Calculated properties

Sr2N (distrontium nitride) in R-3m, #166, (01-111) surface plane, Sr-terminated, with Sr, N and Sr beneath / r2SCAN+rVV10 / outward relaxation of surface Sr atoms relative to the slab center -1.48 Å
half-Heusler VFeSb, (1 1 0) surface plane, VFeSb-terminated, with VFeSb beneath / r2SCAN / outward relaxation of surface V atoms relative to the slab center -0.07 Å / outward relaxation of surface Fe atoms relative to the slab center -0.01 Å / outward relaxation of surface Sb atoms relative to the slab center 0.26 Å
triclinic Mn4Al11, (0 1 0) surface plane, terminated by half a plane of Al, with Al and Mn beneath / r2SCAN / outward relaxation of surface Al atoms relative to the slab center -0.14 Å
C12H12F4O8Zn in P-1, #2, (0 1 -1) surface plane, terminated by half a plane of H, with H beneath / r2SCAN+rVV10 / outward relaxation of surface H atoms relative to the slab center -0.01 Å
Fe2ScF9 in P-3m1, #164, (01-11) surface plane, terminated by half a plane of F, with Fe2ScF6 beneath / r2SCAN+U / outward relaxation of surface F atoms relative to the slab center -0.06 Å
CePt2B in P6222, #180, (0001) surface plane, terminated by half a plane of B, with CePt2 beneath / r2SCAN / outward relaxation of surface B atoms relative to the slab center -0.79 Å
hexagonal manganese monoantimonide, (0001) surface plane, terminated by half a plane of Sb, with Mn beneath / r2SCAN / outward relaxation of surface Sb atoms relative to the slab center 0.08 Å
Rh2WO6 in P42/mnm, #136, (1 1 0) surface plane, terminated by 3 O, with Rh4W2O6 beneath / r2SCAN / outward relaxation of surface O atoms relative to the slab center -0.01 Å